DFT results

## monoclinic ZnAs2, carriers: electrons, level: amset, length: 16, thickness: 5, oxide: 1, gates: 2, supply: 0.7, off: -8
DEVSIM, from AMSET on r2SCAN's bands results
remark: with a gap too narrow to bar tunnelling
on-state current of the n-type transistor: 1403 μA/μm